Calculated properties

According to MACE-MPA-0 (machine-learned potential), Zr2SbS (R3m) has a unit-cell volume (hexagonal axes) of 247.6 Å³ and a number of formula units Z of 3.
At the HSE level, cubic potassium tantalate shows a unit-cell volume of 63.42 Å³ and a number of formula units Z of 1.